Computed values

Co3Cs2N24 in P21/c / r²SCAN / ⟨q_Bader⟩(Cs): 0.91 e / ⟨q_Bader⟩(Co): 1.34 e / ⟨q_Bader⟩(N): -0.24 e
CrGeTm in Imma / r²SCAN / average volume per atom: 19.0 Å3/atom
FeMgPt6 in P4/mmm / r²SCAN / L* value: 85 / a* value: 1 / b*: 3 / C*: 3
Ba2NbO6Tb in I4/m / r²SCAN / pressure derivative of the highest mode frequency: 6.3 cm-1/GPa / Gruneisen parameter of the highest phonon mode: 1.14 / min. Grüneisen γ (modes ≥ 50 cm-1): 0.4 / modulus of volume elasticity: 144 GPa